We ran DFT-r2SCAN on Ca2Pt2Ga in C2/c and found that its cell volume (20 atoms) is 422.0 Å³ and its volume per atom is 21.10 Å³.

We ran DFT-HSE06 on Ba2TiO4 in I4/mmm and found that its cell volume is 212.5 Å³ and its number of formula units Z is 2.

When PtNi5 in P2/m is calculated with DFT-PBE, the cell volume (Z = 1) is 71.12 Å³ and the volume per atom is 11.85 Å³.

When YPtAs in P6_3mc is calculated with DFT-PBEsol, the cell volume (Z = 2) is 118.1 Å³ and the volume per atom is 19.69 Å³.

When SnIn2 in Fm-3m is calculated with DFT-PBE, the cell volume is 374.0 Å³ and the number of formula units Z is 4.

We ran DFT-r2SCAN on SrAgSi in I-4m2 and found that its cell volume (Z = 4) is 301.6 Å³.

We ran AM05 on InAl2 in I4/mmm and found that its cell volume is 115.2 Å³ and its number of formula units Z is 2.

When CsEuCr2O8 in P-3m1 is calculated with DFT-r2SCAN, the cell volume (12 atoms) is 243.0 Å³.

When Ta2HfAl9 in Fmmm is calculated with MACE-MPA-0 (machine-learned potential), the cell volume (48 atoms) is 756.1 Å³ and the volume per atom is 15.75 Å³.

We ran DFT-r2SCAN on Co2ZrGe in Fm-3m and found that its cell volume (Z = 4) is 219.7 Å³.

When Cs2MnF4 in Fmmm is calculated with DFT-PBEsol, the cell volume (Z = 4) is 542.8 Å³.

We ran RPBE on Ni2HfMnO6 in R3 (remark: not the ground state; doubtful) and found that its cell volume (hexagonal axes, Z = 3) is 324.8 Å³.